Calculated properties

formula; space group; theory; remark; result
Sb₂OTe₂; C2/m, monoclinic; HSE06 + SOC; -; "undoped electrical conductivity over relaxation time at 300 K 0.0070 ×10¹⁸ per Ω m s; undoped electrical conductivity over relaxation time at 600 K 0.56 ×10¹⁸ per Ω m s; undoped electrical conductivity over relaxation time at 900 K 2.8 ×10¹⁸ per Ω m s"
Pd₅GaP; P4/mmm, tetragonal; r2SCAN + SOC; The undoped crystal's own electrons and holes change the coefficient by 10 μV/K or more up to 10²⁰ per cm³ at 300 K, up to 10²¹ at 600 K and up to 10²¹ at 900 K, and the second set's often at heavier doping and lower temperature too. Those values, of which some even have their sign reversed, hang on the overlap, and on giving electrons and holes the same relaxation time. r2SCAN can close a real gap; "undoped electrical conductivity over relaxation time at 300 K 200 ×10¹⁸ per Ω m s; undoped electrical conductivity over relaxation time at 600 K 200 ×10¹⁸ per Ω m s; undoped electrical conductivity over relaxation time at 900 K 200 ×10¹⁸ per Ω m s"
Sr8CaP6; R-3; HSE06 + SOC; -; "σa/τ (undoped, 600 K) 2.3e-05 ×10¹⁸ per Ω m s; σa/τ (undoped, 900 K) 0.0023 ×10¹⁸ per Ω m s; intrinsic electrical conductivity in the c direction divided by the relaxation time at 600 K 5.8e-05 ×10¹⁸ per Ω m s; intrinsic electrical conductivity in the c direction divided by the relaxation time at 900 K 0.0052 ×10¹⁸ per Ω m s"
Al₂SiSe; I4̄2d, tetragonal; r2SCAN + SOC; -; undoped electrical conductivity over relaxation time at 900 K 0.0018 ×10¹⁸ per Ω m s
hexagonal sodium antimonide; -; r2SCAN + SOC; The undoped crystal's own electrons and holes change the coefficient by 10 μV/K or more up to 10¹⁸ per cm³ at 900 K, and the second set's often at heavier doping and lower temperature too. Those values hang on the gap, and on giving electrons and holes the same relaxation time. r2SCAN usually makes a gap too narrow. HSE06 gives these bands a gap of 0.85 eV; "undoped electrical conductivity over relaxation time at 600 K 0.0010 ×10¹⁸ per Ω m s; undoped electrical conductivity over relaxation time at 900 K 0.032 ×10¹⁸ per Ω m s"
Sr₈P₅F; I4̄, tetragonal; HSE06 + SOC; -; undoped electrical conductivity over relaxation time at 900 K 0.00015 ×10¹⁸ per Ω m s
Bi3InO7; C2221; HSE06 + SOC; -; "intrinsic electrical conductivity in the c direction divided by the relaxation time at 300 K 0.0037 ×10¹⁸ per Ω m s; intrinsic electrical conductivity in the c direction divided by the relaxation time at 600 K 0.46 ×10¹⁸ per Ω m s; intrinsic electrical conductivity in the c direction divided by the relaxation time at 900 K 2.6 ×10¹⁸ per Ω m s"
BaAs₂; Pc, monoclinic; HSE06 + SOC; -; "undoped electrical conductivity over relaxation time along the best-conducting direction at 600 K 0.0040 ×10¹⁸ per Ω m s; undoped electrical conductivity over relaxation time along the best-conducting direction at 900 K 0.098 ×10¹⁸ per Ω m s; electrical conductivity divided by relaxation time (undoped, second-best conducting axis, 600 K) 0.0020 ×10¹⁸ per Ω m s; electrical conductivity divided by relaxation time (undoped, second-best conducting axis, 900 K) 0.046 ×10¹⁸ per Ω m s; undoped electrical conductivity normalised by relaxation time τ (third principal axis, 600 K) 0.0018 ×10¹⁸ per Ω m s; undoped electrical conductivity normalised by relaxation time τ (third principal axis, 900 K) 0.038 ×10¹⁸ per Ω m s"
Ag₅AsSe₄; P1, triclinic; HSE06 + SOC; -; undoped electrical conductivity over relaxation time at 900 K 0.00061 ×10¹⁸ per Ω m s
SrCaZnAs2; Cmc21; r2SCAN + SOC; The undoped crystal's own electrons and holes change the coefficient by 10 μV/K or more up to 10¹⁸ per cm³ at 900 K, and the second set's often at heavier doping and lower temperature too. Those values hang on the gap, and on giving electrons and holes the same relaxation time. r2SCAN usually makes a gap too narrow. HSE06 gives these bands a gap of 1.24 eV; "σa/τ (undoped, 600 K) 0.00050 ×10¹⁸ per Ω m s; σa/τ (undoped, 900 K) 0.024 ×10¹⁸ per Ω m s; undoped electrical conductivity over relaxation time along the b axis at 600 K 0.00011 ×10¹⁸ per Ω m s; undoped electrical conductivity over relaxation time along the b axis at 900 K 0.0048 ×10¹⁸ per Ω m s; intrinsic electrical conductivity in the c direction divided by the relaxation time at 600 K 0.00022 ×10¹⁸ per Ω m s; intrinsic electrical conductivity in the c direction divided by the relaxation time at 900 K 0.010 ×10¹⁸ per Ω m s"
Hf2CuGe4; Cmcm; r2SCAN + SOC; The undoped crystal's own electrons and holes change the coefficient by 10 μV/K or more up to 10²¹ per cm³ at 300 K, up to 10²¹ at 600 K and up to 10²¹ at 900 K, and the second set's often at heavier doping and lower temperature too. Those values hang on the overlap, and on giving electrons and holes the same relaxation time; "intrinsic electrical conductivity in the c direction divided by the relaxation time at 300 K 280 ×10¹⁸ per Ω m s; intrinsic electrical conductivity in the c direction divided by the relaxation time at 600 K 280 ×10¹⁸ per Ω m s; intrinsic electrical conductivity in the c direction divided by the relaxation time at 900 K 280 ×10¹⁸ per Ω m s"
HfTi₂Ni₂Pd₂As₄; Pm, monoclinic; r2SCAN + SOC; The undoped crystal's own electrons and holes change the coefficient by 10 μV/K or more up to 10²⁰ per cm³ at 300 K, up to 10²¹ at 600 K and up to 10²¹ at 900 K, and the second set's often at heavier doping and lower temperature too. Those values, of which some even have their sign reversed, hang on the overlap, and on giving electrons and holes the same relaxation time. r2SCAN can close a real gap. HSE06 gives these bands no gap; "undoped electrical conductivity over relaxation time at 300 K 11 ×10¹⁸ per Ω m s; undoped electrical conductivity over relaxation time at 600 K 17 ×10¹⁸ per Ω m s; undoped electrical conductivity over relaxation time at 900 K 21 ×10¹⁸ per Ω m s"
GeS (germanium monosulfide); P2₁/m, monoclinic; HSE06 + SOC; -; "undoped electrical conductivity normalised by relaxation time τ (third principal axis, 300 K) 5e-05 ×10¹⁸ per Ω m s; undoped electrical conductivity normalised by relaxation time τ (third principal axis, 600 K) 0.012 ×10¹⁸ per Ω m s; undoped electrical conductivity normalised by relaxation time τ (third principal axis, 900 K) 0.098 ×10¹⁸ per Ω m s"
Na₂AgSb; Cmcm, orthorhombic; HSE06 + SOC; -; "undoped electrical conductivity over relaxation time at 600 K 0.00030 ×10¹⁸ per Ω m s; undoped electrical conductivity over relaxation time at 900 K 0.017 ×10¹⁸ per Ω m s"
YZnPO; R3̄m, rhombohedral; r2SCAN + SOC; -; "σa/τ (undoped, 900 K) 0.0015 ×10¹⁸ per Ω m s; intrinsic electrical conductivity in the c direction divided by the relaxation time at 900 K 0.00030 ×10¹⁸ per Ω m s"
BaMg₂P₂; P3̄m1, trigonal; HSE06 + SOC; -; undoped electrical conductivity over relaxation time at 900 K 0.00025 ×10¹⁸ per Ω m s
NaSrAs; P-62m; r2SCAN + SOC; -; undoped electrical conductivity over relaxation time at 900 K 0.00047 ×10¹⁸ per Ω m s
CaAl₂C₂; P3̄m1, trigonal; HSE06 + SOC; -; undoped electrical conductivity over relaxation time at 900 K 0.00097 ×10¹⁸ per Ω m s
TaNiTe₅; Cmcm, orthorhombic; r2SCAN + SOC; The undoped crystal's own electrons and holes change the coefficient by 10 μV/K or more up to 10²¹ per cm³ at 300 K, up to 10²¹ at 600 K and up to 10²¹ at 900 K, and the second set's often at heavier doping and lower temperature too. Those values, of which some even have their sign reversed, hang on the overlap, and on giving electrons and holes the same relaxation time. r2SCAN can close a real gap. HSE06 gives these bands no gap; "σa/τ (undoped, 300 K) 290 ×10¹⁸ per Ω m s; σa/τ (undoped, 600 K) 280 ×10¹⁸ per Ω m s; σa/τ (undoped, 900 K) 280 ×10¹⁸ per Ω m s; undoped electrical conductivity over relaxation time along the b axis at 300 K 29 ×10¹⁸ per Ω m s; undoped electrical conductivity over relaxation time along the b axis at 600 K 29 ×10¹⁸ per Ω m s; undoped electrical conductivity over relaxation time along the b axis at 900 K 30 ×10¹⁸ per Ω m s"
Sr₂IrTaO₆; C2/m, monoclinic; r2SCAN + SOC; -; undoped electrical conductivity over relaxation time at 900 K 0.00053 ×10¹⁸ per Ω m s
Y₂Cl₃ (yttrium sesquichloride); C2/m, monoclinic; HSE06 + SOC; -; "undoped electrical conductivity over relaxation time along the best-conducting direction at 600 K 0.00017 ×10¹⁸ per Ω m s; undoped electrical conductivity over relaxation time along the best-conducting direction at 900 K 0.014 ×10¹⁸ per Ω m s"
Ba₂YGaTe₅; Cmc2₁, orthorhombic; r2SCAN + SOC; The undoped crystal's own electrons and holes change the coefficient by 10 μV/K or more up to 10¹⁸ per cm³ at 600 K and up to 10¹⁹ at 900 K, and the second set's often at heavier doping and lower temperature too. Those values, of which some even have their sign reversed, hang on the gap, and on giving electrons and holes the same relaxation time. r2SCAN usually makes a gap too narrow. HSE06 gives these bands a gap of 0.82 eV; "σa/τ (undoped, 300 K) 0.00011 ×10¹⁸ per Ω m s; σa/τ (undoped, 600 K) 0.044 ×10¹⁸ per Ω m s; σa/τ (undoped, 900 K) 0.45 ×10¹⁸ per Ω m s; undoped electrical conductivity over relaxation time along the b axis at 300 K 5.2e-05 ×10¹⁸ per Ω m s; undoped electrical conductivity over relaxation time along the b axis at 600 K 0.014 ×10¹⁸ per Ω m s; undoped electrical conductivity over relaxation time along the b axis at 900 K 0.11 ×10¹⁸ per Ω m s"
SrAg2Te2; P-3m1; HSE06 + SOC; -; "σa/τ (undoped, 900 K) 0.00025 ×10¹⁸ per Ω m s; intrinsic electrical conductivity in the c direction divided by the relaxation time at 900 K 0.00026 ×10¹⁸ per Ω m s"
KAgSe; P4/nmm; HSE06 + SOC; -; undoped electrical conductivity over relaxation time at 900 K 0.0015 ×10¹⁸ per Ω m s
CaGeSe₂; Pm, monoclinic; HSE06 + SOC; -; "undoped electrical conductivity over relaxation time at 600 K 0.00012 ×10¹⁸ per Ω m s; undoped electrical conductivity over relaxation time at 900 K 0.0073 ×10¹⁸ per Ω m s"
InGeSe₃; P3̄1m, trigonal; HSE06 + SOC; -; "σa/τ (undoped, 900 K) 0.0019 ×10¹⁸ per Ω m s; intrinsic electrical conductivity in the c direction divided by the relaxation time at 900 K 0.0015 ×10¹⁸ per Ω m s"
tetragonal silver indium selenide; -; HSE06 + SOC; -; "σa/τ (undoped, 600 K) 0.00049 ×10¹⁸ per Ω m s; σa/τ (undoped, 900 K) 0.018 ×10¹⁸ per Ω m s; intrinsic electrical conductivity in the c direction divided by the relaxation time at 600 K 0.00053 ×10¹⁸ per Ω m s; intrinsic electrical conductivity in the c direction divided by the relaxation time at 900 K 0.019 ×10¹⁸ per Ω m s"
Cu₂HgGeSeS₃; Cm, monoclinic; HSE06 + SOC; -; "undoped electrical conductivity over relaxation time along the best-conducting direction at 600 K 0.00048 ×10¹⁸ per Ω m s; undoped electrical conductivity over relaxation time along the best-conducting direction at 900 K 0.019 ×10¹⁸ per Ω m s; electrical conductivity divided by relaxation time (undoped, second-best conducting axis, 600 K) 0.00043 ×10¹⁸ per Ω m s; electrical conductivity divided by relaxation time (undoped, second-best conducting axis, 900 K) 0.019 ×10¹⁸ per Ω m s; undoped electrical conductivity normalised by relaxation time τ (third principal axis, 600 K) 0.00040 ×10¹⁸ per Ω m s; undoped electrical conductivity normalised by relaxation time τ (third principal axis, 900 K) 0.017 ×10¹⁸ per Ω m s"
Ca₂VN₃; C2/c, monoclinic; r2SCAN + SOC; -; "undoped electrical conductivity over relaxation time along the best-conducting direction at 900 K 0.00010 ×10¹⁸ per Ω m s; electrical conductivity divided by relaxation time (undoped, second-best conducting axis, 900 K) 3.2e-05 ×10¹⁸ per Ω m s; undoped electrical conductivity normalised by relaxation time τ (third principal axis, 900 K) 1.9e-05 ×10¹⁸ per Ω m s"
ScRhSi₂; Pnma, orthorhombic; r2SCAN + SOC; The undoped crystal's own electrons and holes change the coefficient by 10 μV/K or more up to 10²¹ per cm³ at 300 K, up to 10²¹ at 600 K and up to 10²¹ at 900 K, and the second set's often at heavier doping and lower temperature too. Those values hang on the overlap, and on giving electrons and holes the same relaxation time. HSE06 gives these bands no gap; "σa/τ (undoped, 300 K) 100 ×10¹⁸ per Ω m s; σa/τ (undoped, 600 K) 97 ×10¹⁸ per Ω m s; σa/τ (undoped, 900 K) 92 ×10¹⁸ per Ω m s; undoped electrical conductivity over relaxation time along the b axis at 300 K 240 ×10¹⁸ per Ω m s; undoped electrical conductivity over relaxation time along the b axis at 600 K 240 ×10¹⁸ per Ω m s; undoped electrical conductivity over relaxation time along the b axis at 900 K 240 ×10¹⁸ per Ω m s"
Sb₂SiTe₄; R3̄m, rhombohedral; HSE06 + SOC; -; "σa/τ (undoped, 600 K) 0.99 ×10¹⁸ per Ω m s; σa/τ (undoped, 900 K) 3.9 ×10¹⁸ per Ω m s; intrinsic electrical conductivity in the c direction divided by the relaxation time at 300 K 0.0079 ×10¹⁸ per Ω m s; intrinsic electrical conductivity in the c direction divided by the relaxation time at 600 K 0.26 ×10¹⁸ per Ω m s; intrinsic electrical conductivity in the c direction divided by the relaxation time at 900 K 1.5 ×10¹⁸ per Ω m s"
Hg₂ZnSe₃; Cc, monoclinic; HSE06 + SOC; -; "undoped electrical conductivity over relaxation time at 300 K 0.00012 ×10¹⁸ per Ω m s; undoped electrical conductivity over relaxation time at 600 K 0.034 ×10¹⁸ per Ω m s; undoped electrical conductivity over relaxation time at 900 K 0.27 ×10¹⁸ per Ω m s"